Computed values

compound; space group; system; theory; result
RbKAgF₆; Cm; -; HSE; "size of the largest magnetic moment inside any silver atomic sphere 0.38 μB; size of the largest magnetic moment inside any fluorine atomic sphere 0.24 μB"
Rh(001) on Sr2TiO4(001) (K2NiF4 structure); -; -; r²SCAN+rVV10 with HSE06 band edges; n-SBH 0.85 eV
ZnMn2TiO6; R3; +1.5% biaxial strain in the (0001) plane, other dimensions held; r²SCAN+rVV10; electron effective mass 2.32 m0
GaAl₂BAs₄; R3m; -; PET-OMat-S (machine-learned potential); "C44 38.68 GPa; Poisson's ratio (Voigt–Reuss–Hill average) 0.251; HV (empirical estimate) 6.453 GPa; isotropic aggregate VP 5.502 km/s; polycrystalline transverse sound velocity 3.172 km/s; Debye temperature ΘD from the average sound velocity 378.8 K"
Mg₂SnCl₆; P-31m; -; r²SCAN+rVV10; "Vzz(Cl) -7.59 ×10²¹ V/m²; EFG asymmetry (Cl) 0.68; unsigned quadrupole coupling constant (QCC) of Cl 15.0 MHz; highest NQR transition frequency for Cl 8.06 MHz"
Sb2S3; P21/m; sheet, 2 layers; rVV10; electron effective mass 0.30 m0
RbPbMn₂I₈; P-3; -; r²SCAN+U+rVV10; "ρλ along the worst axis 250 ×10⁻¹⁶ Ω m²; charge-current spin polarization Pj 100 %"
holmium bromide (HoBr₃); C2/m; -; r²SCAN+rVV10; "in-plane electron mass 0.91 m0; conduction-band density-of-states effective mass 1.2 m0; NC (300 K) 3.5e+19 cm^-3; CB1–CB2 separation 0.21 eV; effective mass of holes 1.7 m0; in-plane hole effective mass 4.3 m0"
IrCu₃; I4/mmm; -; SOGGA; formation energy from the elements 0.17 eV/atom
hexagonal AlN(10-10) on top of cubic AgSbF₆(100); -; -; r²SCAN+rVV10 with HSE06 band edges; "hole barrier from AlN into AgSbF₆ 2.04 eV; electron barrier from AgSbF₆ into AlN 4.34 eV"
CaMg(PO4)F; C2/c; at 300 K; r²SCAN; "Λ_median of heat-carrying phonons 1.9 nm; median group speed of heat-conducting phonon modes 3.0 km/s; median relaxation time of heat-carrying phonons 0.75 ps"
Ag₂AuSbSe₄; I-4; -; r²SCAN+rVV10; "450 nm reflectance 37 %; 550 nm reflectance 31 %; 633 nm reflectance 26 %; 650 nm reflectance 25 %"
C₄H₆ON₂S₂; P-1; -; r²SCAN+rVV10; "Vzz(O) 16.5 ×10²¹ V/m²; EFG asymmetry (O) 0.62; unsigned quadrupole coupling constant (QCC) of O 10.2 MHz; highest NQR transition frequency for O 2.89 MHz"
HfTa₂Mn₃; P4/mmm; -; GGA-PBEsol; cell volume per atom 14.3 Å³ per atom
La₂N; P4/mmm; -; GGA-PBEsol; "mass density 6.967 g/cm3; mean NN distance 2.556 Å; cell parameter a 3.715 Å; unit-cell parameter c 5.040 Å; mean distance d_avg of the 6 nearest atoms from the N site 2.591 Å"
Ti₆MnRh₅; Cmmm; -; r²SCAN; computed E_gap 0.00 eV
Mg6Rh5Au; Cmmm; -; r²SCAN; "Im ε_inter at ħω = 0.5 eV 59; Im ε_inter at ħω = 0.75 eV 31; Im ε_inter at ħω = 1 eV 23; Im ε_inter at ħω = 1.25 eV 20; Im ε_inter at ħω = 1.5 eV 19; Im ε_inter at ħω = 2 eV 15"
NiZn₂Al; Pmmn; -; r²SCAN; "spectral position of the reflectivity minimum 750 nm; reflectance at the dip minimum 43 %"
Fe₅B₂; Cmmm; -; r²SCAN+rVV10; incompressibility 214 GPa
Rb2HgCdBr6; C2/m; -; r²SCAN+rVV10 shifted to the HSE06 gap; "computed blueshift of the absorption onset from the bandgap 0.65 eV; direct-transition absorption onset at α = 10 × 10⁴ cm⁻¹ 3.02 eV; absorption coefficient at 589 nm from direct transitions 0.27 per μm; maximum theoretical PV efficiency for a 0.5-micrometer-thick absorber (direct absorption only) 12.5 %"
HgSn₂As₂; R-3m; -; r²SCAN+rVV10; magnetic moment per atom 0.00 μB per atom
CsCoF4; I4/mcm; -; r²SCAN+U; "per-atom electron population of the occupied Cs(5p) states 6.0; occupied Cs 5p band center relative to the valence band maximum -4.78 eV; per-atom electron population of the occupied Co(3d) states 6.6; occupied Co 3d band center relative to the valence band maximum -4.26 eV; per-atom electron population of the occupied F(2p) states 5.7; occupied F 2p band center relative to the valence band maximum -2.05 eV"
Ca₃Ga₂P₄; C2/c; at 300 K; r²SCAN; "force from third-order IFCs as % of that from second-order IFCs at classical thermal displacements 18; percent 4-phonon contribution to τ⁻¹ of heat-carrying phonons 17; off-diagonal contribution to lattice thermal conductivity in percent 14"
Al₂TaNbO₈; Cm; -; r²SCAN+rVV10; "computed max. energy gap near EF 4.231 eV; computed gap between the highest occupied and lowest unoccupied levels 4.231 eV"